With SevenNet-l3i5 (machine-learned potential), we obtain for Zn2Pt3V (P4/mmm, No. 123) ((001) in-plane biaxial strain of +0.8%) a volume of 14.6 Å³/atom. Calculations on double perovskite OsInCa2O6 with r2SCAN meta-GGA yield a Curie Weiss temperature of -89 K. With GGA-PBEsol, we obtain for PtV (P4/mmm, No. 123) (uniaxial [001] strain of +2%, laterally clamped) a lowest optical phonon at the zone centre (negative if imaginary) of 163.3 cm⁻¹. With r2SCAN meta-GGA, we obtain for Pu2H4Se (R-3m, No. 166) a distance to the next valence band of its spin of 0.19 eV. With HSE06 hybrid DFT, we obtain for the InP(100)/CdSnP2(100) heterointerface, lattice match 2 (remark: not checked against measurements) a valence offset (film less substrate) of -0.05 eV and a conduction offset (film less substrate) of 0.13 eV. With r2SCAN meta-GGA, we obtain for Rh9CoMn2 (P4/mmm, No. 123) a net moment of 0.00 μB/atom. With HSE06 hybrid DFT, we obtain for the (10-10) surface of Cs3AuO (P63/mmc) (20.1 Å film) a surface electron affinity of 1.16 eV. With r2SCAN meta-GGA, we obtain for YbO(OH) (P21/m) an energy of formation of -2.59 eV/atom. With HSE06 hybrid DFT, we obtain for Ga substituting for Ta in Ta2N (P-31m) (5.56% Ga) a density of states within about 0.4 eV of the Fermi level of 0.265 states/eV per atom. Calculations on TiMo3CN3 (Pm-3m) with HSEsol yield a lowest optical phonon at the zone centre (negative if imaginary) of -280.7 cm⁻¹. Calculations on a Lu5Si3/Si(001) Schottky junction, with interfacial N with r2SCAN meta-GGA yield an interface energy of 0.47 J/m². Calculations on TlCsI4 (P21/c, No. 14) with r2SCAN+rVV10 yield a mean phonon frequency (Cs) of 38 cm-1, a mean phonon frequency (Tl) of 80 cm-1 and a mean phonon frequency (I) of 65 cm-1. With GGA-PBEsol, we obtain for SnAgMg (F-43m, No. 216) (remark: without LO-TO splitting) a top optical phonon of 197 cm-1. With HSE06 hybrid DFT, we obtain for an Ir(Zr) center in amorphous zirconium-oxygen (33.3 at.% Zr and 66.7 at.% O) (mean of the individual site values) (remark: this method failed its lab check; a learned potential made the glass) a transition level above valence band (+1/0) of 1.86 eV, a transition level below conduction band (+1/0) of 3.34 eV, a transition level above valence band (0/-1) of 2.42 eV, a transition level below conduction band (0/-1) of 2.79 eV, a transition level above valence band (-1/-2) of 3.58 eV and a transition level below conduction band (-1/-2) of 1.63 eV. With GGA-PBEsol, we obtain for InGaAl3P5 (R3m) (+2.4% biaxial strain in the (0001) plane) a mean electron mass of 0.16 m_e. With GGA-PBEsol, we obtain for GaIrTiMg (F-43m, No. 216) an elastic constant C44 of 116.3 GPa and a Poisson's ratio (Hill average) of 0.334. Calculations on SnSr3Ge3 (Cmcm, No. 63) with r2SCAN meta-GGA yield a volume of 28.0 Å³/atom. With HSE06 hybrid DFT, we obtain for a La(Ba) center in In2BaSe4 (Fddd, No. 70) (Wyckoff site 8a, x = 0.12, y = 0.12, z = 0.12) (remark: further charges may be stable) a transition level above valence band (+1/0) of 2.63 eV and a transition level below conduction band (+1/0) of 0.04 eV. With r2SCAN meta-GGA, we obtain for Cu6Pd2Ge (C2/m, No. 12) a states at the Fermi level of 0.30 per eV per atom. With r2SCAN meta-GGA, we obtain for Ti4MnFe (P4/mmm) a plasma frequency of 3.20 eV, a rms Fermi velocity of 3.64 ×10⁵ m/s, a resistivity times mean free path of 18.4 ×10⁻¹⁶ Ω m², a lowest plasma frequency of 2.34 eV, a highest plasma frequency of 3.55 eV and a resistivity times mean free path along best axis of 14.9 ×10⁻¹⁶ Ω m². With HSEsol, we obtain for ScTa2Ga4 (I4/mmm) a volume of 16.8 Å³/atom. Calculations on Nb6ZnS8 (P-3, No. 147) with r2SCAN meta-GGA yield an elastic constant (C15) of 1.2 GPa. Calculations on PtTe5 (P-1, No. 2) with BEEF-vdW yield a volume of 30.7 Å³/atom. Calculations on a V(Zr) center in Zr2CaTeO8 (Cmmm, No. 65) with HSE06 hybrid DFT yield a transition level above valence band (-1/-2) of 1.73 eV, a transition level below conduction band (-1/-2) of 2.21 eV, a transition level above valence band (-2/-4) of 2.70 eV and a transition level below conduction band (-2/-4) of 1.24 eV.